{"compound": "Ag₈AuZn₂", "space_group": "C2/m", "method": "r²SCAN", "energy above hull [meV/atom]": 21, "cohesive energy [eV/atom]": 2.70, "states at Fermi level [per eV per atom]": 0.25, "unenhanced Sommerfeld coefficient [mJ/(mol K²)]": 6.4, "density [g/cm³]": 10.75, "formation energy with spin-orbit coupling [eV/atom]": -0.038}
{"compound": "Cu₄FeSe₄", "space_group": "I-42m", "method": "r²SCAN", "energy above hull [meV/atom]": 12, "cohesive energy [eV/atom]": 3.64, "states at Fermi level [per eV per atom]": 0.30, "unenhanced Sommerfeld coefficient [mJ/(mol K²)]": 6.30, "density [g/cm³]": 6.02}
{"compound": "MgZrTi₂C", "space_group": "P4/mmm", "method": "r²SCAN", "energy above hull [meV/atom]": 88, "cohesive energy [eV/atom]": 5.25, "states at Fermi level [per eV per atom]": 0.34, "unenhanced Sommerfeld coefficient [mJ/(mol K²)]": 4.05, "density [g/cm³]": 4.44}
{"compound": "TiCu₅", "space_group": "F-43m", "system": "element: Ti", "method": "a learned potential, harmonic, at constant volume, without any electrons' part, on a structure that the potential relaxed and DFT didn't", "harmonic heat capacity at 298 K by a learned potential [J/(mol K)]": 140.4}
{"compound": "AgZnF₄", "space_group": "P2₁/c", "method": "r²SCAN", "vibrational entropy (50 K) [J/(mol K)]": 16.2, "vibrational entropy (100 K) [J/(mol K)]": 52.2, "vibrational entropy (200 K) [J/(mol K)]": 119.4, "vibrational entropy (298 K) [J/(mol K)]": 169.2, "vibrational entropy (600 K) [J/(mol K)]": 266.4, "vibrational entropy (1000 K) [J/(mol K)]": 341.4}
{"compound": "TiNb6Pt", "space_group": "Amm2", "method": "r²SCAN", "energy above hull [meV/atom]": 51, "cohesive energy [eV/atom]": 6.36, "states at Fermi level [per eV per atom]": 0.96, "unenhanced Sommerfeld coefficient [mJ/(mol K²)]": 18.16, "density [g/cm³]": 9.62, "formation energy with spin-orbit coupling [eV/atom]": -0.241}
{"compound": "Ni₇Cu₃", "space_group": "C2/m", "method": "PBEsol+DMFT", "electronic heat capacity coefficient γ [mJ/(mol K²)]": 113.6}
{"compound": "Nb3Mo5", "space_group": "Im-3m", "method": "PET-OMAD-S (machine-learned potential)", "lowest optical phonon at the zone centre (negative if imaginary) [cm⁻¹]": 157.0, "mean linear thermal expansion coefficient at 300 K [10⁻⁶/K]": 5.876, "mean Grüneisen parameter at 300 K": 1.588, "heat capacity at constant pressure at 300 K [J/(mol K)]": 187.84, "entropy at 298.15 K [J/(mol K)]": 236.24}